Calculations on SrLaZn4 in P6/mmm with DFT-r2SCAN yield a calculated energy band gap of 0.00 eV.
Calculations on LiNaBi2Te4 in P2/m with DSH yield a calculated energy band gap of 1.58 eV.
With DFT-HSE06, we obtain for Mg4VO5 in I4/mmm a calculated energy band gap of 2.50 eV.
With DFT-HSE06, we obtain for Ca2MnRuO6 in C2/m a calculated energy band gap of 1.06 eV.
Calculations on K2Y2HfTe6 in C2/m with r²SCAN+rVV10 yield a calculated energy band gap of 1.12 eV.
Calculations on body-centered cubic Ag3PO4 ((001) plane strained biaxially by +1.5%) with PBE0 yield a calculated energy band gap of 2.49 eV.
With DFT-HSE06, we obtain for RbK2TiCl6 in P1 a calculated energy band gap of 2.75 eV.
Calculations on Zn3I2Cl4 in P-4m2 with DFT-HSE06 yield a calculated energy band gap of 2.78 eV.
Calculations on Ti2ZrRuN4 in P-6m2 (lattice parameters set to Ti2MoRuN4 values) with DFT-HSE06 yield a calculated energy band gap of 0.00 eV.
Calculations on Tl2Ni3Se4 in Fmmm with DFT-HSE06 yield a calculated energy band gap of 0.93 eV.
Calculations on Pa2TeO8 in C2/m with DFT-HSE06 yield a calculated energy band gap of 3.70 eV.
With r²SCAN+U, we obtain for NiGeO3 in R-3 a calculated energy band gap of 3.70 eV.
With DFT-r2SCAN, we obtain for KLaSiO4 in Pnma a calculated energy band gap of 5.15 eV.
Calculations on SrTa2S5O in Cm (under uniaxial strain of +2% in the [001] direction, other dimensions fixed) with r²SCAN50 yield a calculated energy band gap of 4.48 eV.
With r²SCAN+rVV10, we obtain for BaCd2SbP in P3m1 a calculated energy band gap of 0.00 eV.
Calculations on AmI4 in P-1 with DFT-HSE06 yield a calculated energy band gap of 1.27 eV.